First-principles data

According to BEEF-vdW, SrMgRh2Ge2 in #164 has a cell volume V of 120.4 Å³ and a number of atoms in the cell of 6.